First-principles data

crystal & symmetry & system & theory & result \\
\hline
La$_2$S$_6$ScY & P2$_1$/c, monoclinic & - & r2SCAN meta-GGA & electronic dielectric constant 6.61; lattice contribution to the static dielectric constant 13.9; n 2.57; birefringence 0.062; normal-incidence reflectivity from ε$_∞$ 0.194; electronic contribution to the polarizability 37.5 Å³ per formula unit \\
AsLi$_2$S$_4$Sc$_3$ & R$\bar{3}$m, rhombohedral & - & r2SCAN meta-GGA & volume per atom 18.5 Å3/atom \\
Ca$_3$Se$_2$Te & P$\bar{3}$m1, trigonal & - & r2SCAN+rVV10 & tellurium electric field gradient (V$_{zz}$) 5.82 ×10²¹ V/m²; asymmetry parameter of the electric field gradient at Te 0.00; selenium electric field gradient (V$_{zz}$) -1.63 ×10²¹ V/m²; asymmetry parameter of the electric field gradient at Se 0.00 \\
AgLa$_2$P$_3$Pd$_4$ & P$\bar{4}$m2, tetragonal & - & r2SCAN meta-GGA & La 5d partial density of states at the Fermi level per eV per La atom 0.45; La 4f partial density of states at the Fermi level per eV per La atom 0.095; Pd 4d partial density of states at the Fermi level per eV per Pd atom 0.32; Ag 4d partial density of states at the Fermi level per eV per Ag atom 0.050; P 3p partial density of states at the Fermi level per eV per P atom 0.44 \\
Al₃CoEr₂ & P6₃/mmc & - & r2SCAN meta-GGA & mean Co spin magnetic moment including the spin polarization it induces 0.82 Bohr magnetons \\
CuO$_2$Pt & Pmmm, orthorhombic & - & r2SCAN meta-GGA & mean Cu spin magnetic moment including the spin polarization it induces 0.61 Bohr magnetons \\
CdGa$_2$O$_6$Te & C2/c, monoclinic & - & r2SCAN meta-GGA & mean atoms-in-molecules (AIM) charge on Cd 1.36 e; mean atoms-in-molecules (AIM) charge on Ga 1.95 e; mean atoms-in-molecules (AIM) charge on Te 2.43 e; mean atoms-in-molecules (AIM) charge on O -1.28 e \\
high-temperature clinoenstatite (magnesium metasilicate) & C2/c, monoclinic & - & r2SCAN meta-GGA & Frohlich parameter (hole) 5.9; Fröhlich coupling constant α$_e$ 1.9 \\
P6/mmm ThNi2(10-10) on Fm-3m HfC(100) & - & - & r2SCAN+rVV10 & interfacial work of separation 3.55 J m⁻²; shortest interatomic distance across the interface 1.86 Å; work function of ThNi$_2$ minus that of HfC 0.13 eV \\
FePtTiZn & F$\bar{4}$3m, cubic & - & r2SCAN meta-GGA & Bader volume averaged over Ti sites 9.4 Å^3; Bader volume averaged over Fe sites 13.2 Å^3; Bader volume averaged over Pt sites 21.5 Å^3; Bader volume averaged over Zn sites 11.8 Å^3 \\
Br$_6$CsMgSb & P312, trigonal & under 3 GPa pressure & BEEF-vdW & frequency of the lowest Γ-point optical mode (negative values denote imaginary frequencies) -26.55 cm⁻¹ \\
CdCuGaS$_3$ & C222$_1$, orthorhombic & - & r2SCAN meta-GGA & volumetric mass density 4.58 g/cm^3; decomposition energy (negative if stable) 23 meV atom⁻¹; cohesion energy 3.50 eV atom⁻¹ \\